First-principles data

Formula & Symmetry & Theory & Volume of the unit cell [Å³] & Number of atoms in the cell \\
\hline
Hg$_{2}$Ag$_{2}$AsI$_{3}$ & P$\bar{4}$m2 & DFT (r2SCAN) & 280.2 & 8 \\